Calculated properties

[MACE-MPA-0 (machine-learned potential)] tetragonal Mg4Zn2GeO8 in I4/mmm: unit cell volume (Z = 2) = 312.8 Å³
[DFT (r2SCAN)] CaIrGaAl in R3m: unit cell volume (hexagonal axes, 12 atoms) = 250.8 Å³, volume per atom = 20.90 Å³
[PET-OMat-S+D3(BJ) (machine-learned potential)] tetragonal ZnGaAlSe4 in I-4: unit cell volume (Z = 2) = 331.3 Å³
[PET-MAD-S 1.6 (machine-learned potential)] orthorhombic Rb2GeClIBr2 in Immm: unit cell volume = 530.5 Å³, number of atoms in the cell = 14